hybrid DFT (HSE06) run on Pd3PtS4 (Fmmm) (remark: doubtful: it includes the strain energy of another functional's geometry) finished: enthalpy of mixing ΔH_mix from the P42/mmc end members PtS and PdS = -0.188 meV per atom